First-principles data

SnSi<sub>2</sub>CGe<sub>2</sub> (space group P3m1); PBEsol; unit cell volume (6 atoms) 116.2 Å³; volume per atom 19.36 Å³
Ba<sub>2</sub>SrZn<sub>2</sub>P<sub>4</sub> (space group C2/m); r²SCAN; unit cell volume (18 atoms) 446.8 Å³
GeBi<sub>2</sub>Se<sub>2</sub>Te<sub>2</sub> (space group Imm2); rev-vdW-DF2; unit cell volume (14 atoms) 453.9 Å³
Gd<sub>3</sub>InN (space group Pm-3m); r²SCAN; conventional cell volume 116.0 Å³; number of atoms in the cell 5; volume per atom 23.19 Å³
Ti<sub>4</sub>N (space group Cmmm); r2SCAN+rVV10+SOC; unit cell volume 144.8 Å³; number of formula units Z 2; volume per atom 14.48 Å³
TiW (space group P4<sub>2</sub>/mmc); PBEsol; unit cell volume 125.4 Å³; number of formula units Z 4
RbCuSe (space group Cmcm); r2SCAN+rVV10; volume of the conventional unit cell 381.2 Å³; number of atoms in the cell 12
HfZr<sub>3</sub>Sn<sub>4</sub>S<sub>16</sub> (space group P2/m); PBEsol; unit cell volume (24 atoms) 553.0 Å³
K5AuCl4 (space group C2/m); r²SCAN; cell volume V (Z = 2) 645.8 Å³; volume per atom 32.29 Å³
KBiO<sub>2</sub> (space group C2/c); HSE06; unit cell volume (Z = 4) 315.7 Å³
KCu<sub>2</sub>P<sub>4</sub> (space group I4/mmm); r²SCAN; unit-cell volume 259.7 Å³; number of formula units Z 2; volume per atom 18.55 Å³
CaAg<sub>4</sub>Zn<sub>2</sub> (space group I4/mmm); WC; conventional cell volume 249.0 Å³; number of formula units Z 2; volume per atom 17.78 Å³
ZrMoS<sub>4</sub> (space group Cm); rVV10; unit-cell volume 243.1 Å³; number of formula units Z 2; volume per atom 20.26 Å³
molybdenum monocarbide (space group P6<sub>3</sub>/mmc); PET-OMat-S (machine-learned potential); unit cell volume (4 atoms) 41.98 Å³
Mg<sub>2</sub>Mn<sub>2</sub>S<sub>3</sub>Se (space group R3m); SOGGA (remark: not the ground state); volume of the conventional unit cell (hexagonal axes, 24 atoms) 539.6 Å³
TaNb<sub>7</sub>N<sub>8</sub> (space group Fmm2); MACE-MPA-0 (machine-learned potential); volume of the unit cell 698.9 Å³; number of formula units Z 4
GaAlAs2 (space group P4/mmm); WC; volume of the unit cell (4 atoms) 74.36 Å³; volume per atom 18.59 Å³
Ba<sub>3</sub>In<sub>2</sub>O<sub>5</sub>Se (space group P4/mmm); MACE-MPA-0 (machine-learned potential); volume of the conventional unit cell (11 atoms) 217.0 Å³
α-zirconium monosilicide (space group Pnma); vdW-DF2; volume of the unit cell (8 atoms) 149.4 Å³
L21 HfRh<sub>2</sub>Al; LDA; volume of the conventional unit cell 236.8 Å³; number of formula units Z 4
MnAl6Sn2 (space group P-62m); PBEsol; cell volume V 163.0 Å³; number of atoms in the cell 9
Fe<sub>2</sub>MnSi (space group F-43m); r²SCAN; cell volume 189.3 Å³; number of atoms in the cell 16; volume per atom 11.83 Å³
L11 PdAg (space group R-3m); PBEsol; volume of the unit cell (hexagonal axes, 6 atoms) 93.80 Å³
ScMoFe<sub>4</sub> (space group F-43m); PET-OMat-S (machine-learned potential); cell volume 313.3 Å³; number of atoms in the cell 24; volume per atom 13.06 Å³
Hf<sub>6</sub>IrAl<sub>2</sub> (space group P-62m); r²SCAN; volume of the conventional unit cell 180.5 Å³; number of atoms in the cell 9; volume per atom 20.06 Å³
BaSrHf2Pd4 (space group P4/mmm); PBEsol; cell volume 173.1 Å³; number of formula units Z 1
Sc<sub>2</sub>VRe<sub>3</sub> (space group R-3m); r²SCAN; cell volume (hexagonal axes) 304.0 Å³; number of atoms in the cell 18; volume per atom 16.89 Å³
AgPd<sub>2</sub>Rh<sub>3</sub>Se<sub>8</sub> (space group R3m); r²SCAN; cell volume (hexagonal axes) 874.4 Å³; number of formula units Z 3
BaPdIn (space group P-6m2); r²SCAN; unit cell volume (3 atoms) 91.27 Å³
TaRhPtCu (space group F-43m); r²SCAN; cell volume V (Z = 4) 234.6 Å³; volume per atom 14.67 Å³
LaIr<sub>2</sub>Zn<sub>2</sub>B (space group P4/mmm); r²SCAN; unit cell volume 98.58 Å³; number of formula units Z 1; volume per atom 16.43 Å³
BaMn2Ge2 (space group I4/mmm); r²SCAN; conventional cell volume (Z = 2) 219.4 Å³